Simulation summary

Compound; Space group; Theory; Electric field gradient (EFG) V_zz at cobalt nuclei [×10²¹ V/m²]; Co-site field-gradient asymmetry parameter; Magnitude of C_Q(Co) [MHz]; Maximum cobalt nuclear quadrupole resonance (NQR) frequency [MHz]
Zr7Co2Au2; Imm2, no. 44; DFT (r2SCAN); 6.05; 0.21; 61.5; 13.1